First-principles data

crystal	symmetry	case	theory	remark	result
AgCd2AlTe4	I-4	bands: hse06, direction: fastest, kelvin: 300, field: 100, length: 50	ensemble Monte Carlo (on r2SCAN's valleys corrected by HSE06)	-	maximum drift velocity of electrons 1.43 10⁷ cm/s; fall of the electrons' velocity between the field of its maximum and twice that field 26 %; drift velocity of electrons at 100 kV/cm 0.59 10⁷ cm/s; mean velocity of electrons over their first 50 nm at 100 kV/cm 3.79 10⁷ cm/s
monoclinic Rb2GeTe3	C2/m	-	r2SCAN+rVV10	-	energy above hull 23 meV/atom; cohesive energy 2.95 eV/atom; density 4.24 g/cm³; formation energy with spin-orbit coupling -0.746 eV/atom
amorphous Ge20Sb13Te67 (at.%)	-	-	r2SCAN+rVV10	a learned potential made the glass; this method failed its lab check; its conductivities tend to be low	Allen-Feldman thermal conductivity at 300 K 0.156 W/(m K); thermal diffusivity at 300 K 0.131 mm²/s
monoclinic ordered Ca2IrNiAl0.5Ga0.5	C2	-	MACE-MPA-0 (machine-learned potential)	without LO-TO splitting	highest zone-center phonon 305 cm⁻¹
Ca3Ga2P4	C2/c	electrons	HSE06 with spin–orbit coupling	-	Seebeck coefficient at 300 K (doping 1e+18 per cm³) -489 μV/K; Seebeck coefficient at 300 K (doping 1e+19 per cm³) -300 μV/K; Seebeck coefficient at 300 K (doping 1e+20 per cm³) -170 μV/K; Seebeck coefficient at 300 K (doping 1e+21 per cm³) -93 μV/K
BiRhO3	Pnma	-	r2SCAN	-	elastic constant (C11) 296 GPa; elastic constant (C12) 152 GPa; elastic constant (C13) 172 GPa; elastic constant (C22) 328 GPa; elastic constant (C23) 121 GPa; elastic constant (C33) 249 GPa
delafossite CuGaO2	-	T/K = 300	r2SCAN	-	cubic forces at classical thermal displacements percent of harmonic 16; four phonon percent of heat carrying phonons scattering 14; tunnelling percent of conductivity 0.00
orthorhombic Ba5RhAu2O	Cmc21	-	r2SCAN	-	field gradient Vzz (Rh) -3.21 ×10²¹ V/m²; field gradient's asymmetry (Rh) 0.81; field gradient Vzz (O) -1.11 ×10²¹ V/m²; field gradient's asymmetry (O) 0.49; quadrupole coupling size (O) 0.690 MHz; highest NQR line (O) 0.198 MHz